formula  space group  system  functional  Seebeck coefficient at 600 K and a carrier concentration of 1e+18 cm⁻³ [uV/K]  Seebeck coefficient at 600 K and a carrier concentration of 1e+19 cm⁻³ [uV/K]  Seebeck coefficient at 600 K and a carrier concentration of 1e+20 cm⁻³ [uV/K]  Seebeck coefficient at 600 K and a carrier concentration of 1e+21 cm⁻³ [uV/K]
AlSiP  R3m, rhombohedral  conduction-band electrons  r²SCAN with spin–orbit coupling  -651  -453  -259  -85